Calculated properties

Within HSE06 + SOC, electrons in the conduction band of Cd₂Os(CN)₆ (space group P-31m) is found to have a largest ratio of power factor to scattering time at 300 K of 12 ×10¹⁰ W/(m K² s), a largest ratio of power factor to scattering time at 600 K of 27 ×10¹⁰ W/(m K² s) and a largest ratio of power factor to scattering time at 900 K of 39 ×10¹⁰ W/(m K² s).
P-type conduction in AgSnSbS₄ (space group Imma) was studied in r2SCAN + SOC (remark: The undoped crystal's own electrons and holes change the coefficient by 10 μV/K or more up to 10²⁰ per cm³ at 300 K, up to 10²⁰ at 600 K and up to 10²¹ at 900 K, and the second set's often at heavier doping and lower temperature too. Those values, of which some even have their sign reversed, hang on the gap, and on giving electrons and holes the same relaxation time. r2SCAN usually makes a gap too narrow. HSE06 gives these bands a gap of 0.43 eV), where its largest ratio of power factor to scattering time at 300 K equals 17 ×10¹⁰ W/(m K² s), its largest ratio of power factor to scattering time at 600 K equals 37 ×10¹⁰ W/(m K² s) and its largest ratio of power factor to scattering time at 900 K equals 41 ×10¹⁰ W/(m K² s).
Electrons in the conduction band of C (space group Fd-3m) was studied in r2SCAN + SOC, where its largest ratio of power factor to scattering time at 300 K equals 23 ×10¹⁰ W/(m K² s), its largest ratio of power factor to scattering time at 600 K equals 63 ×10¹⁰ W/(m K² s) and its largest ratio of power factor to scattering time at 900 K equals 110 ×10¹⁰ W/(m K² s).
P-type conduction in Mg₂Ta₂O₇ (space group P-1) was studied in HSE06 + SOC, where its largest ratio of power factor to scattering time at 300 K equals 13 ×10¹⁰ W/(m K² s), its largest ratio of power factor to scattering time at 600 K equals 25 ×10¹⁰ W/(m K² s) and its largest ratio of power factor to scattering time at 900 K equals 29 ×10¹⁰ W/(m K² s).
Within r2SCAN + SOC, p-type conduction in LaTiNbO₆ (space group C2) is found to have a largest ratio of power factor to scattering time at 300 K of 9.0 ×10¹⁰ W/(m K² s), a largest ratio of power factor to scattering time at 600 K of 15 ×10¹⁰ W/(m K² s) and a largest ratio of power factor to scattering time at 900 K of 17 ×10¹⁰ W/(m K² s).
Within r2SCAN + SOC, p-type conduction in PbTe₂ (space group Pa-3) (remark: The undoped crystal's own electrons and holes change the coefficient by 10 μV/K or more up to 10¹⁹ per cm³ at 300 K, up to 10¹⁹ at 600 K and up to 10²⁰ at 900 K, and the second set's often at heavier doping and lower temperature too. Those values hang on the gap, and on giving electrons and holes the same relaxation time. r2SCAN can close a real gap. HSE06 gives these bands no gap) is found to have a largest ratio of power factor to scattering time at 300 K of 2.0 ×10¹⁰ W/(m K² s), a largest ratio of power factor to scattering time at 600 K of 7.0 ×10¹⁰ W/(m K² s) and a largest ratio of power factor to scattering time at 900 K of 15 ×10¹⁰ W/(m K² s).
P-type conduction in AgCuHgSiSe₄ (space group I-4) was studied in r2SCAN + SOC (remark: The undoped crystal's own electrons and holes change the coefficient by 10 μV/K or more up to 10¹⁸ per cm³ at 300 K, up to 10¹⁹ at 600 K and up to 10²⁰ at 900 K, and the second set's often at heavier doping and lower temperature too. Those values, of which some even have their sign reversed, hang on the gap, and on giving electrons and holes the same relaxation time. r2SCAN usually makes a gap too narrow. HSE06 gives these bands a gap of 0.80 eV), where its largest ratio of power factor to scattering time at 300 K equals 24 ×10¹⁰ W/(m K² s), its largest ratio of power factor to scattering time at 600 K equals 55 ×10¹⁰ W/(m K² s) and its largest ratio of power factor to scattering time at 900 K equals 71 ×10¹⁰ W/(m K² s).
P-type conduction in Sr₂ZnP₂ (space group Cmc2₁) was studied in HSE06 + SOC, where its maximum S²σ/τ at 300 K for abs(S) ≥ 100 μV/K equals 3.8 ×10¹⁰ W/(m K² s).
Electrons in the conduction band of LuBiO₂ (space group R-3m) was studied in r2SCAN + SOC (remark: The undoped crystal's own electrons and holes change the coefficient by 10 μV/K or more up to 10²¹ per cm³ at 300 K, up to 10²¹ at 600 K and up to 10²¹ at 900 K, and the second set's often at heavier doping and lower temperature too. Those values, of which some even have their sign reversed, hang on the overlap, and on giving electrons and holes the same relaxation time. r2SCAN can close a real gap. HSE06 gives these bands no gap), where its largest ratio of power factor to scattering time at 300 K equals 0.53 ×10¹⁰ W/(m K² s), its largest ratio of power factor to scattering time at 600 K equals 0.13 ×10¹⁰ W/(m K² s) and its largest ratio of power factor to scattering time at 900 K equals 0.25 ×10¹⁰ W/(m K² s).
Within r2SCAN + SOC, holes in Sr6GaN5 (space group P63/mcm) (remark: The undoped crystal's own electrons and holes change the coefficient by 10 μV/K or more up to 10¹⁹ per cm³ at 600 K and up to 10²⁰ at 900 K, and the second set's often at heavier doping and lower temperature too. Those values, of which some even have their sign reversed, hang on the gap, and on giving electrons and holes the same relaxation time. r2SCAN usually makes a gap too narrow. HSE06 gives these bands a gap of 1.17 eV) is found to have a largest ratio of power factor to scattering time at 300 K of 4.8 ×10¹⁰ W/(m K² s), a largest ratio of power factor to scattering time at 600 K of 8.5 ×10¹⁰ W/(m K² s) and a largest ratio of power factor to scattering time at 900 K of 10 ×10¹⁰ W/(m K² s).
Within r2SCAN + SOC, p-type conduction in Ca₃Ga₂N₄ (space group C2/c) is found to have a largest ratio of power factor to scattering time at 300 K of 5.0 ×10¹⁰ W/(m K² s), a largest ratio of power factor to scattering time at 600 K of 18 ×10¹⁰ W/(m K² s) and a largest ratio of power factor to scattering time at 900 K of 30 ×10¹⁰ W/(m K² s).
Within r2SCAN + SOC, electrons in the conduction band of orthorhombic PbO is found to have a largest ratio of power factor to scattering time at 300 K of 10 ×10¹⁰ W/(m K² s), a largest ratio of power factor to scattering time at 600 K of 28 ×10¹⁰ W/(m K² s) and a largest ratio of power factor to scattering time at 900 K of 46 ×10¹⁰ W/(m K² s).
Within HSE06 + SOC, holes in AgMg2InSe4 (space group Cm) is found to have a largest ratio of power factor to scattering time at 300 K of 12 ×10¹⁰ W/(m K² s), a largest ratio of power factor to scattering time at 600 K of 22 ×10¹⁰ W/(m K² s) and a largest ratio of power factor to scattering time at 900 K of 28 ×10¹⁰ W/(m K² s).
Electrons in the conduction band of GeOSe (space group P2₁/c) was studied in HSE06 + SOC, where its largest ratio of power factor to scattering time at 300 K equals 4.9 ×10¹⁰ W/(m K² s), its largest ratio of power factor to scattering time at 600 K equals 15 ×10¹⁰ W/(m K² s) and its largest ratio of power factor to scattering time at 900 K equals 27 ×10¹⁰ W/(m K² s).
Electrons in the conduction band of In₂GeSe (space group I-42d) was studied in r2SCAN + SOC (remark: The undoped crystal's own electrons and holes change the coefficient by 10 μV/K or more up to 10¹⁸ per cm³ at 600 K and up to 10¹⁸ at 900 K, and the second set's often at heavier doping and lower temperature too. Those values hang on the gap, and on giving electrons and holes the same relaxation time. r2SCAN usually makes a gap too narrow. HSE06 gives these bands a gap of 0.43 eV), where its maximum S²σ/τ at 600 K for abs(S) ≥ 100 μV/K equals 1.5 ×10¹⁰ W/(m K² s) and its maximum S²σ/τ at 900 K for abs(S) ≥ 100 μV/K equals 2.7 ×10¹⁰ W/(m K² s).
Within r2SCAN + SOC, electrons in the conduction band of Cd₂ZnSe₂S (space group Cmc2₁) is found to have a largest ratio of power factor to scattering time at 300 K of 1.4 ×10¹⁰ W/(m K² s), a largest ratio of power factor to scattering time at 600 K of 3.9 ×10¹⁰ W/(m K² s) and a largest ratio of power factor to scattering time at 900 K of 7.1 ×10¹⁰ W/(m K² s).
P-type conduction in chalcopyrite BeSnP₂ was studied in r2SCAN + SOC, where its largest ratio of power factor to scattering time at 300 K equals 12 ×10¹⁰ W/(m K² s), its largest ratio of power factor to scattering time at 600 K equals 38 ×10¹⁰ W/(m K² s) and its largest ratio of power factor to scattering time at 900 K equals 70 ×10¹⁰ W/(m K² s).
Electrons in the conduction band of Ga₂Te₂S (space group Imm2) was studied in HSE06 + SOC, where its largest ratio of power factor to scattering time at 300 K equals 18 ×10¹⁰ W/(m K² s), its largest ratio of power factor to scattering time at 600 K equals 57 ×10¹⁰ W/(m K² s) and its largest ratio of power factor to scattering time at 900 K equals 100 ×10¹⁰ W/(m K² s).
Electrons in the conduction band of orthorhombic GeS (space group Pnma) was studied in HSE06 + SOC, where its largest ratio of power factor to scattering time at 300 K equals 26 ×10¹⁰ W/(m K² s), its largest ratio of power factor to scattering time at 600 K equals 60 ×10¹⁰ W/(m K² s) and its largest ratio of power factor to scattering time at 900 K equals 94 ×10¹⁰ W/(m K² s).
Within r2SCAN + SOC, p-type conduction in Ca₃GaAs₃ (space group Pnma) (remark: The undoped crystal's own electrons and holes change the coefficient by 10 μV/K or more up to 10¹⁹ per cm³ at 900 K, and the second set's often at heavier doping and lower temperature too. Those values hang on the gap, and on giving electrons and holes the same relaxation time. r2SCAN usually makes a gap too narrow. HSE06 gives these bands a gap of 0.95 eV) is found to have a maximum S²σ/τ at 300 K for abs(S) ≥ 100 μV/K of 2.8 ×10¹⁰ W/(m K² s).
P-type conduction in Ge₂SiS₆ (space group Ibam) was studied in r2SCAN + SOC, where its largest ratio of power factor to scattering time at 300 K equals 6.9 ×10¹⁰ W/(m K² s), its largest ratio of power factor to scattering time at 600 K equals 16 ×10¹⁰ W/(m K² s) and its largest ratio of power factor to scattering time at 900 K equals 22 ×10¹⁰ W/(m K² s).
Electrons in the conduction band of AuInS (space group P2₁/c) was studied in r2SCAN + SOC (remark: The undoped crystal's own electrons and holes change the coefficient by 10 μV/K or more up to 10¹⁸ per cm³ at 900 K, and the second set's often at heavier doping and lower temperature too. Those values hang on the gap, and on giving electrons and holes the same relaxation time. r2SCAN usually makes a gap too narrow. HSE06 gives these bands a gap of 1.37 eV), where its largest ratio of power factor to scattering time at 300 K equals 16 ×10¹⁰ W/(m K² s), its largest ratio of power factor to scattering time at 600 K equals 39 ×10¹⁰ W/(m K² s) and its largest ratio of power factor to scattering time at 900 K equals 68 ×10¹⁰ W/(m K² s).
P-type conduction in PdSO₄ (space group C2/c) was studied in r2SCAN + SOC (remark: The undoped crystal's own electrons and holes change the coefficient by 10 μV/K or more up to 10¹⁸ per cm³ at 900 K, and the second set's often at heavier doping and lower temperature too. Those values hang on the gap, and on giving electrons and holes the same relaxation time. r2SCAN usually makes a gap too narrow. HSE06 gives these bands a gap of 3.15 eV; The holes are so heavy that they may hop rather than move in bands, which the calculation assumes), where its largest ratio of power factor to scattering time at 300 K equals 15 ×10¹⁰ W/(m K² s), its largest ratio of power factor to scattering time at 600 K equals 16 ×10¹⁰ W/(m K² s) and its largest ratio of power factor to scattering time at 900 K equals 15 ×10¹⁰ W/(m K² s).
Within HSE06 + SOC, p-type conduction in layered perovskite Sr₂TiO₄ is found to have a largest ratio of power factor to scattering time at 300 K of 20 ×10¹⁰ W/(m K² s), a largest ratio of power factor to scattering time at 600 K of 43 ×10¹⁰ W/(m K² s) and a largest ratio of power factor to scattering time at 900 K of 53 ×10¹⁰ W/(m K² s).
Within HSE06 + SOC, electrons in Sr3Ca3SnS8 (space group R-3m) is found to have a largest ratio of power factor to scattering time at 300 K of 2.5 ×10¹⁰ W/(m K² s), a largest ratio of power factor to scattering time at 600 K of 6.7 ×10¹⁰ W/(m K² s) and a largest ratio of power factor to scattering time at 900 K of 12 ×10¹⁰ W/(m K² s).
Within HSE06 + SOC, electrons in the conduction band of Ag₂TiF₆ (space group P4₂/mnm) (remark: The electrons are so heavy that they may hop rather than move in bands, which the calculation assumes) is found to have a largest ratio of power factor to scattering time at 300 K of 5.1 ×10¹⁰ W/(m K² s), a largest ratio of power factor to scattering time at 600 K of 5.6 ×10¹⁰ W/(m K² s) and a largest ratio of power factor to scattering time at 900 K of 4.8 ×10¹⁰ W/(m K² s).
Within HSE06 + SOC, electrons in BiTaO4 (space group P-1) is found to have a largest ratio of power factor to scattering time at 300 K of 11 ×10¹⁰ W/(m K² s), a largest ratio of power factor to scattering time at 600 K of 16 ×10¹⁰ W/(m K² s) and a largest ratio of power factor to scattering time at 900 K of 17 ×10¹⁰ W/(m K² s).
Within HSE06 + SOC, p-type conduction in Ag₂BiScSe₄ (space group P2/m) is found to have a largest ratio of power factor to scattering time at 300 K of 19 ×10¹⁰ W/(m K² s), a largest ratio of power factor to scattering time at 600 K of 48 ×10¹⁰ W/(m K² s) and a largest ratio of power factor to scattering time at 900 K of 74 ×10¹⁰ W/(m K² s).
Within r2SCAN + SOC, holes in LiYSiO4 (space group P21/c) is found to have a largest ratio of power factor to scattering time at 300 K of 5.8 ×10¹⁰ W/(m K² s), a largest ratio of power factor to scattering time at 600 K of 10 ×10¹⁰ W/(m K² s) and a largest ratio of power factor to scattering time at 900 K of 13 ×10¹⁰ W/(m K² s).
Electrons in Ba2Y3Si2O8F5 (space group Pba2) was studied in r2SCAN + SOC, where its largest ratio of power factor to scattering time at 300 K equals 3.1 ×10¹⁰ W/(m K² s), its largest ratio of power factor to scattering time at 600 K equals 7.8 ×10¹⁰ W/(m K² s) and its largest ratio of power factor to scattering time at 900 K equals 11 ×10¹⁰ W/(m K² s).
P-type conduction in TiGeTe₆ (space group C2/m) was studied in r2SCAN + SOC (remark: The undoped crystal's own electrons and holes change the coefficient by 10 μV/K or more up to 10¹⁹ per cm³ at 600 K and up to 10²⁰ at 900 K, and the second set's often at heavier doping and lower temperature too. Those values, of which some even have their sign reversed, hang on the gap, and on giving electrons and holes the same relaxation time. r2SCAN usually makes a gap too narrow. HSE06 gives these bands a gap of 0.48 eV), where its largest ratio of power factor to scattering time at 300 K equals 14 ×10¹⁰ W/(m K² s), its largest ratio of power factor to scattering time at 600 K equals 22 ×10¹⁰ W/(m K² s) and its largest ratio of power factor to scattering time at 900 K equals 23 ×10¹⁰ W/(m K² s).
Electrons in the conduction band of hexagonal YInO₃ (space group P6₃cm) was studied in HSE06 + SOC, where its largest ratio of power factor to scattering time at 300 K equals 2.5 ×10¹⁰ W/(m K² s), its largest ratio of power factor to scattering time at 600 K equals 7.4 ×10¹⁰ W/(m K² s) and its largest ratio of power factor to scattering time at 900 K equals 13 ×10¹⁰ W/(m K² s).